First-principles data

zirconium tin oxide Zr$_3$SnO$_8$ [Ia$\bar{3}$, no. 206] / PBEsol / net magnetic moment 0.00 μB/formula unit